Simulation summary

## ZrTiCSe (space group R3m)
DFT-PBEsol results
unit cell volume (hexagonal axes): 173.5 Å³
number of formula units Z: 3
volume per atom: 14.46 Å³